With r2SCAN+SOC, we obtain for Zr4GeC2As (P-6m2, hexagonal) an E_form of -1.1 eV atom⁻¹.

Calculations on a titanium monovacancy in sphene (calcium titanium silicate) (C2/c, monoclinic) with HSE06 yield a (+4/+3) transition level below the conduction band of 3.68 eV, a (+3/+2) triple donor level below the conduction band of 3.38 eV, a (+2/+1) double donor level above the valence band of 1.53 eV and a (+2/+1) double donor level below the conduction band of 3.15 eV.

Calculations on LiI (P63/mmc) with r2SCAN+rVV10 yield an energy above hull (E_hull) of 0.0 meV per atom, an atomization energy per atom of 2.90 eV atom⁻¹, a density of 4.21 g/cm3 and a heat of formation with spin-orbit effects included of -1.349 eV atom⁻¹. In the lab, LiI (B1, Fm-3m) shows a density of 4.06 g/cm³. In the lab, LiI (Fm-3m) shows a cohesive energy of 128 kcal/mol, or 2.78 eV per atom (six-coordinate structure). In the lab, LiI (cubic, Fm-3m) shows a formation enthalpy of -270.3 kJ/mol, or -1.401 eV/atom (298 K).

With r2SCAN, we obtain for Ga2Rh (Cmcm, orthorhombic) an interband part of Im ε(ω) at a photon energy of 3 eV of 17 and an interband part of Im ε(ω) at a photon energy of 5 eV of 10.